Computed values

Q: What does r²SCAN+rVV10 give for KLi2O3H3 [P2_1/m, monoclinic]?
A: The mean on-site force constant Φii of K is 42 N/m, the mean on-site force constant Φii of Li is 98 N/m, the mean on-site force constant Φii of O is 335 N/m and the mean on-site force constant Φii of H is 269 N/m.